[r2SCAN] BaGeSi in P213, #198: K/G = 1.55, longitudinal speed of sound = 4.40 km s⁻¹, S-wave velocity V_S = 2.59 km s⁻¹, Debye-averaged speed of sound = 2.87 km s⁻¹, T_Debye = 286 K, amorphous limit of the lattice thermal conductivity = 0.60 W/(m K)
[r2SCAN+rVV10] TlGdSe2 in R-3m, #166: K/G = 1.74, longitudinal speed of sound = 3.27 km s⁻¹, S-wave velocity V_S = 1.86 km s⁻¹, Debye-averaged speed of sound = 2.07 km s⁻¹, T_Debye = 200 K, amorphous limit of the lattice thermal conductivity = 0.41 W/(m K)